Calculated properties

Pu2SrO8 (C2/m) by r2SCAN → formation energy relative to the convex hull 157 meV/atom, E_coh per atom 5.29 eV atom⁻¹, calculated density 6.22 g/cm3, formation enthalpy with spin-orbit coupling -2.557 eV atom⁻¹
Ca4PdPt2Ag (R-3m) by r2SCAN → plasma energy ħω_p 4.41 eV, √⟨v_F²⟩ 8.05 ×10⁵ m/s, product of resistivity and mean free path 21.2 ×10⁻¹⁶ Ω m², lowest free-carrier plasma energy 4.41 eV, maximum Drude plasma frequency 4.42 eV, ρλ along the most favorable axis 21.0 ×10⁻¹⁶ Ω m²